2H-LaBr2 [P63/mmc] | r²SCAN+rVV10 | cell volume 201.1 Å³ | number of atoms in the cell 6